According to r2SCAN, orthorhombic HgCa2AsP (Cmc21) has a P 3p electron count per atom (filled states) of 4.7 and a P 3p-band center vs. VBM (occupied states) of -2.05 eV. At the r²SCAN+rVV10 level, C16H15ClN2O2S (P-1) shows an EFG V_zz (S) of 17.7 ×10²¹ V/m², an EFG asymmetry parameter η at the S site of 0.77, a S quadrupolar coupling magnitude of 29.7 MHz, a position of the highest-frequency peak in the sulfur NQR spectrum of 16.3 MHz, an EFG V_zz (Cl) of 35.2 ×10²¹ V/m² and an EFG asymmetry parameter η at the Cl site of 0.12. At the PET-OMat-S (machine-learned potential) level, Cd4ZnS4Te (Imm2) shows a minimum optical phonon frequency ω_min at the Γ point (imaginary modes negative) of 26.40 1/cm. According to r2SCAN, MnCoNiZn (F-43m) has a mean atoms-in-molecules (AIM) basin volume for Mn of 10.7 Å3, a mean atoms-in-molecules (AIM) basin volume for Co of 12.2 Å3, a mean atoms-in-molecules (AIM) basin volume for Ni of 12.6 Å3 and a mean atoms-in-molecules (AIM) basin volume for Zn of 11.3 Å3.